DFT results

formula & space group & method & result \\
\hline
Ru6CuP4 & P-6m2 & r2SCAN meta-GGA & unscreened free-carrier plasma energy ħω_p 2.79 eV; minimum unscreened ħω_p over polarizations 2.23 eV; energy of the lowest plasmon mode 22.82 eV; opaque-surface solar absorptance α_sol 44 %; T_vis of a 10 nm film 21 %; hyperbolic window width 0.00 eV \\
Cd1 Pb3 Zr5 & P63/mcm & r2SCAN meta-GGA & unscreened free-carrier plasma energy ħω_p 2.66 eV; minimum unscreened ħω_p over polarizations 1.74 eV; energy of the lowest plasmon mode 15.35 eV; opaque-surface solar absorptance α_sol 48 %; T_vis of a 10 nm film 26 %; hyperbolic window width 0.00 eV \\
Ag2 Hf1 Sc1 Sn2 & P3m1 & r2SCAN meta-GGA & unscreened free-carrier plasma energy ħω_p 2.89 eV; minimum unscreened ħω_p over polarizations 2.77 eV; energy of the lowest plasmon mode 13.29 eV; opaque-surface solar absorptance α_sol 48 %; T_vis of a 10 nm film 24 %; hyperbolic window width 0.00 eV \\
BaSrNiCu & R3m & r2SCAN+rVV10 & unscreened free-carrier plasma energy ħω_p 3.30 eV; minimum unscreened ħω_p over polarizations 3.16 eV; plasmonic quality factor −ε1/ε2 at 633 nm 0.03; opaque-surface solar absorptance α_sol 46 %; T_vis of a 10 nm film 36 % \\
MgTiNiCu & F-43m & r2SCAN meta-GGA & unscreened free-carrier plasma energy ħω_p 4.51 eV; energy of the lowest plasmon mode 5.47 eV; opaque-surface solar absorptance α_sol 42 %; T_vis of a 10 nm film 24 %; mean interband ε″ (800–2500 nm) 30 \\
La1 Pd9 Sc2 & P4/mmm & r2SCAN meta-GGA & unscreened free-carrier plasma energy ħω_p 3.96 eV; minimum unscreened ħω_p over polarizations 3.53 eV; energy of the lowest plasmon mode 9.65 eV; opaque-surface solar absorptance α_sol 49 %; T_vis of a 10 nm film 13 %; hyperbolic window width 0.00 eV \\
Ba3 Li2 O6 Pa1 & P-3m1 & r2SCAN meta-GGA & unscreened free-carrier plasma energy ħω_p 1.83 eV; minimum unscreened ħω_p over polarizations 0.07 eV; energy of the lowest plasmon mode 1.22 eV; interband absorption onset energy 0.79 eV; width of the transparent region above the plasmon frequency 3.48 eV; opaque-surface solar absorptance α_sol 83 % \\
Ga2 Ir1 Pd1 & P4/mmm & r2SCAN meta-GGA & unscreened free-carrier plasma energy ħω_p 6.26 eV; minimum unscreened ħω_p over polarizations 5.53 eV; energy of the lowest plasmon mode 18.67 eV; opaque-surface solar absorptance α_sol 43 %; T_vis of a 10 nm film 28 %; hyperbolic window width 0.00 eV \\
MgAgBi & R3m & r2SCAN+rVV10 & unscreened free-carrier plasma energy ħω_p 3.48 eV; minimum unscreened ħω_p over polarizations 3.25 eV; energy of the lowest plasmon mode 10.52 eV; plasmonic quality factor −ε1/ε2 at 633 nm 0.01; opaque-surface solar absorptance α_sol 45 %; T_vis of a 10 nm film 21 % \\
Al4 Au3 Ba1 & P4/mmm & r2SCAN meta-GGA & unscreened free-carrier plasma energy ħω_p 5.66 eV; minimum unscreened ħω_p over polarizations 3.92 eV; energy of the lowest plasmon mode 12.60 eV; plasmonic quality factor −ε1/ε2 at 633 nm 0.82; opaque-surface solar absorptance α_sol 33 %; T_vis of a 10 nm film 43 % \\
Ge1 Ir1 Sr1 & P63/mmc & r2SCAN meta-GGA & unscreened free-carrier plasma energy ħω_p 4.98 eV; minimum unscreened ħω_p over polarizations 2.44 eV; energy of the lowest plasmon mode 13.81 eV; plasmonic quality factor −ε1/ε2 at 633 nm 0.16; opaque-surface solar absorptance α_sol 44 % \\
ordered Hf0.5Ti0.5N & P4/mmm & r2SCAN meta-GGA & unscreened free-carrier plasma energy ħω_p 7.90 eV; energy of the lowest plasmon mode 2.90 eV; width of the transparent region above the plasmon frequency 0.00 eV; plasmonic quality factor −ε1/ε2 at 633 nm 4.2; opaque-surface solar absorptance α_sol 20 %; T_vis of a 10 nm film 70 % \\
As3 Ni4 Sb1 Y2 & P-4m2 & r2SCAN meta-GGA & unscreened free-carrier plasma energy ħω_p 3.51 eV; energy of the lowest plasmon mode 17.49 eV; opaque-surface solar absorptance α_sol 46 %; T_vis of a 10 nm film 27 %; hyperbolic window width 0.00 eV; mean interband ε″ (800–2500 nm) 30 \\
Ag1 Ba1 Ga1 & P213 & r2SCAN meta-GGA & unscreened free-carrier plasma energy ħω_p 1.62 eV; energy of the lowest plasmon mode 8.91 eV; plasmonic quality factor −ε1/ε2 at 633 nm 0.07; opaque-surface solar absorptance α_sol 43 %; T_vis of a 10 nm film 25 %; mean interband ε″ (800–2500 nm) 32 \\
Ca1 S3 Sc2 & P-3m1 & r2SCAN meta-GGA & unscreened free-carrier plasma energy ħω_p 3.15 eV; minimum unscreened ħω_p over polarizations 1.12 eV; energy of the lowest plasmon mode 2.34 eV; width of the transparent region above the plasmon frequency 1.65 eV; plasmonic quality factor −ε1/ε2 at 633 nm 1.5; opaque-surface solar absorptance α_sol 44 % \\
Ir1 Ru1 & Pmma & r2SCAN meta-GGA & unscreened free-carrier plasma energy ħω_p 8.36 eV; minimum unscreened ħω_p over polarizations 8.05 eV; opaque-surface solar absorptance α_sol 28 %; T_vis of a 10 nm film 8 %; hyperbolic window width 0.00 eV; mean interband ε″ (800–2500 nm) 43 \\